Calculated properties

| crystal | space group | functional | E(VB) − E(VB−1) [eV] |
|---|---|---|---|
| AcS2 | P21/c | r2SCAN+rVV10 | 0.00 |